First-principles data

- Ca3AlN3 in P2_1/c, no. 14, lanthanum dopant on a calcium site (La_Ca), lattice site 4e (0.08, 0.14, 0.15), growth environment where the defect forms most readily: r2SCAN with HSE06 band edges (remark: further charges may be stable) formation energy (E_F = E_g/2) 0.27 eV
- Sr2YAg5S6 in C2/m, no. 12, nitrogen dopant on a sulfur site (N_S), Wyckoff position 4i (0.13, 0, 0.45), at the chemical potential limit that most favours the defect: r2SCAN with HSE06 band edges (remark: further charges may be stable) formation energy (E_F = E_g/2) 3.68 eV
- Ca2MgAs2 in Cmc2_1, no. 36, arsenic vacancy (V_As), 4a site, fractional coordinates 0, 0.18, 0.75, growth limit where the defect forms most readily: r2SCAN+rVV10 with HSE06 band edges formation energy (E_F = E_g/2) 0.87 eV
- Sr2BN2F in Pnma, O on F's site, in the growth that favours it most: r2SCAN with HSE06 band edges (remark: further charges may be stable) formation energy (E_F = E_g/2) 0.79 eV
- Ca3Zn3Te2O12 in Ia-3d, no. 230, hydrogen interstitial (H_i), optimal growth conditions for forming the defect: r2SCAN with HSE06 band edges formation energy (E_F = E_g/2) 0.10 eV
- Ba3P6O6N8 in P-3, no. 147, native nitrogen interstitial (N_i), assuming phase equilibrium with the bulk decomposition products: r2SCAN with HSE06 band edges (remark: further charges may be stable) formation energy (E_F = E_g/2) 2.48 eV
- SrS3 in P-421m, N on S's site, site 4e at 0.18 0.68 0.47, in the growth that favours it most: r2SCAN with HSE06 band edges formation energy (E_F = E_g/2) 3.05 eV
- Y4GeO8 in Pnma, no. 62, cerium dopant on an yttrium site (Ce_Y), Wyckoff position 4c at (0.02, 0.25, 0.03), growth conditions giving the defect its lowest formation energy: r2SCAN with HSE06 band edges formation energy (E_F = E_g/2) -0.07 eV
- AuAlTe2 in P4_2/m, no. 84, hydrogen interstitial (H_i), optimal growth conditions for forming the defect: r2SCAN+rVV10 with HSE06 band edges formation energy (E_F = E_g/2) 1.89 eV
- chalcopyrite MgSnAs2 in I-42d, Li on Mg's site, in the growth that favours it most: r2SCAN+rVV10 with HSE06 band edges formation energy (E_F = E_g/2) 0.58 eV
- aragonite (CaCO3), nitrogen dopant on an oxygen site (N_O), Wyckoff position 8d at (0.09, 0.03, 0.82), chemical potential limit that minimizes the defect formation energy: r2SCAN with HSE06 band edges (remark: further charges may be stable) formation energy (E_F = E_g/2) 2.35 eV
- Ba2MgB6O12 in R-3, no. 148, fluorine dopant on an oxygen site (F_O), Wyckoff position 18f (0.01, 0.77, 0.08), at the chemical potential limit most favorable to the defect: r2SCAN with HSE06 band edges formation energy (E_F = E_g/2) 1.23 eV
- Ca3Ge2P4 in P2_1/c, no. 14, sulfur dopant on a phosphorus site (S_P), lattice site 4e (0.0, 0.56, 0.75), growth environment where the defect forms most readily: r2SCAN with HSE06 band edges (remark: further charges may be stable) formation energy (E_F = E_g/2) 0.88 eV
- delafossite AgAlO2 in R-3m, no. 166, nitrogen dopant on an oxygen site (N_O), assuming phase equilibrium with the bulk decomposition products: r2SCAN with HSE06 band edges formation energy (E_F = E_g/2) 5.01 eV
- WMoS4 in P-6m2, no. 187, fluorine dopant on a sulfur site (F_S), Wyckoff site 2g, x = 0, y = 0, z = 0.38, growth conditions minimizing the defect's E_form: r2SCAN+rVV10 with HSE06 band edges formation energy (E_F = E_g/2) 1.42 eV
- La2WO6 in Pmn21, F on O's site, site 2a at 0 0.01 0.54, in the growth that favours it most: r2SCAN with HSE06 band edges (remark: further charges may be stable) formation energy (E_F = E_g/2) -1.25 eV